Simulation summary

crystal & space group & case & method & remark & result \\
\hline
Hf$_4$GaGeB$_2$ & P$\bar{6}$m2 & at the lattice parameters of Hf$_4$GaGeC$_2$ & DFT-r2SCAN & - & D(E) averaged from about 0.2 eV below to about 0.2 eV above E$_F$ 0.444 states/eV per atom; polycrystalline shear modulus in the Voigt-Reuss-Hill approximation 93.14 GPa; modulus of elasticity (Hill average) 235.6 GPa; elastic tensor component C$_{11}$ 281.3 GPa; elastic tensor component C$_{12}$ 110.3 GPa; elastic tensor component C$_{13}$ 113.5 GPa \\
Tl2Cd2(SO4)3 & P213 & - & HSE06+D3 & D3 may have made this false & calculated band gap 6.0 eV \\